HISS run on trigonal RhAgRb₂H₆ (space group #164) (remark: without LO-TO splitting) finished: highest Γ-point phonon frequency = 1880 cm⁻¹
r²SCAN run on cubic Zn₄P₆N₁₂Se (space group #217) (remark: without LO-TO splitting) finished: highest Γ-point phonon frequency = 1140 cm⁻¹
r²SCAN run on AlInGa2N2As2 (space group Pm) (remark: without LO-TO splitting) finished: highest Γ-point phonon frequency = 596 cm⁻¹
PET-OMAD-S (machine-learned potential) run on hexagonal Zn₂BeSTe₂ (space group #186), +3% isotropic strain within the (112̄0) plane (remark: without LO-TO splitting) finished: highest Γ-point phonon frequency = 536 cm⁻¹
r²SCAN run on CaAl2C2 (space group P-3m1), at 4 GPa (remark: without LO-TO splitting) finished: highest Γ-point phonon frequency = 621 cm⁻¹
GGA-PBEsol run on tetragonal B₂PAs (space group #115) (remark: without LO-TO splitting) finished: highest Γ-point phonon frequency = 756 cm⁻¹
GGA-PBEsol run on ilmenite-type zinc metasilicate, -2.25% [11̄00] uniaxial strain, lateral dimensions fixed (remark: without LO-TO splitting) finished: highest Γ-point phonon frequency = 794 cm⁻¹
r²SCAN run on rhombohedral AgBiS₂O₈ (space group #148) (remark: has imaginary modes; without LO-TO splitting) finished: highest Γ-point phonon frequency = 1258 cm⁻¹
r²SCAN run on rhombohedral GdKTe₂ (space group #166), -0.8% uniaxial strain parallel to [0001] (remark: without LO-TO splitting) finished: highest Γ-point phonon frequency = 147 cm⁻¹
r2SCAN+rVV10 run on monoclinic ZnC₄N₂F₁₈As₂ (space group #14) (remark: without LO-TO splitting) finished: highest Γ-point phonon frequency = 2413 cm⁻¹
r²SCAN run on orthorhombic PtMo₃Nb₄ (space group #47), +1.5% isotropic strain within the (001) plane (remark: without LO-TO splitting) finished: highest Γ-point phonon frequency = 247 cm⁻¹
r2SCAN+U run on monoclinic CoCuSrF₆ (space group #5) (remark: without LO-TO splitting) finished: highest Γ-point phonon frequency = 465 cm⁻¹
SevenNet-0 (machine-learned potential) run on tetragonal ZnPt₆Re (space group #123) (remark: without LO-TO splitting) finished: highest Γ-point phonon frequency = 144 cm⁻¹
r²SCAN run on orthorhombic RuVO₄ (space group #65), in the unit cell of TaRuO₄ (remark: without LO-TO splitting) finished: highest Γ-point phonon frequency = 570 cm⁻¹
HSE run on tetragonal CdPtW (space group #129), -3% isotropic strain within the (001) plane (remark: without LO-TO splitting) finished: highest Γ-point phonon frequency = 230 cm⁻¹
GGA-PBEsol run on orthorhombic CoMo₂B₂ (space group #71), -0.5% isotropic strain within the (001) plane (remark: without LO-TO splitting) finished: highest Γ-point phonon frequency = 652 cm⁻¹